Computed values

hcp Cd in P63/mmc / MACE-MPA-0 (machine-learned potential) / minimum optical phonon frequency ω_min at the Γ point (imaginary modes negative): 29.78 cm⁻¹
β-Cs₂I₄O₁₁, interstitial hydrogen atom / r2SCAN with HSE06 band edges / transition level ε(+/-) measured from the VBM: 2.73 eV / transition level ε(+/-) measured down from the CBM: 1.60 eV